According to PBEsol, eldfellite (NaFeS₂O₈) (remark: other calculations of this phase find no net moment) has a magnetic moment of 5.00 μB/formula unit.
According to r2SCAN, ScFeRuSi₂ (I4̄m2) has a magnetic moment of 0.00 μB/formula unit.
According to PBE, Cs5Ag2F8 (Immm) has a magnetic moment of 1.00 μB/formula unit.
At the r²SCAN+rVV10 level, InTaF₆ (Fm3̄m) shows a magnetic moment of 0.00 μB/formula unit.
At the r²SCAN+D4 level, (H₃O)Cl₃·H₂O (Pc) shows a magnetic moment of 0.00 μB/formula unit.
At the PBEsol level, Y₂Mn₂O₃S₃ (P4̄m2) (remark: another spin order may be lower) shows a magnetic moment of 7.08 μB/formula unit.
At the HSE06 level, SnW₂O₇ (P2/c) shows a magnetic moment of 0.00 μB/formula unit.
According to r2SCAN, CaEuCd2Pb2 (P3m1) has a magnetic moment of 0.00 μB/formula unit.